Computed values

DFT-PBEsol gives CrF3 (chromium(III) fluoride) [R-3c] (remark: in its own antiferromagnetic order) a net spin moment of 0.0 μB/atom.
r2SCAN+rVV10 gives Tl2CaCeSe4 [P2/m] a theoretical E_g of 0.3 eV.
DFT-HSE06 gives post-perovskite calcium ruthenium trioxide a theoretical smallest direct band-gap energy E_g,dir of 1.84 eV.
r2SCAN+rVV10 predicts that ScBr3 (scandium bromide) [R-3] (at T = 300 K) has a median MFP of heat-carrying phonons of 16 nm, a median speed of heat-carrying phonons of 1.6 km/s and a thermal-conductivity-weighted median phonon lifetime of 9.3 ps.
r2SCAN+U gives NiCr3(SO4)6 [R3] (at T = 300 K) a cubic-to-harmonic force ratio in percent at classical thermal displacements of 14.
r2SCAN+rVV10 gives P-6m2 WN(10-10) on Fm-3m Al(100), fit 4 a work of separation W_sep of 1.96 J m⁻², a shortest distance across the interface of 2.07 angstrom and a contact potential difference Φ(WN) − Φ(Al) of 0.633 eV.
r2SCAN+rVV10 gives amorphous Ta0.57Zr0.43O2.285 (remark: a learned potential made the glass) a density of 6.982 g/cm^3, a Young's modulus of 118.023 GPa, a mean number of nearest neighbours around a cation of 6.076, an avg. bond length of 2.042 angstrom and an energy of formation of -3.271 eV per atom.
DFT-r2SCAN gives full-Heusler Ni2HfSn an ε′(633 nm) of 8.6 and an imaginary part of the dielectric function at 633 nm of 13.
DFT-HSE06 predicts that C5H11NO5 [Cc] has a theoretical E_g of 6.9 eV.
DFT-r2SCAN predicts that Sr6Co(CN2)2N3 [P21212] has an average on-site force constant of Sr of 103 N/m, an average on-site force constant of Co of 220 N/m, an average on-site force constant of C of 850 N/m and an average on-site force constant of N of 318 N/m.
r2SCAN+rVV10 gives VP2S6 [P1] (at T = 300 K) a κ_L along a in a single 100 nm grain of 6.0 W/(m K), a phonon thermal conductivity in the b direction inside one 100 nm grain of 5.8 W/(m K) and a single-grain lattice thermal conductivity κ_l (c axis, 100 nm grain) of 2.1 W/(m K).
DFT-r2SCAN predicts that PbSn(AsO4)2 [C2/m] has an average Bader volume per Pb atom of 22.4 Å^3, an average Bader volume per Sn atom of 9.7 Å^3, an average Bader volume per As atom of 7.9 Å^3 and an average Bader volume per O atom of 15.5 Å^3.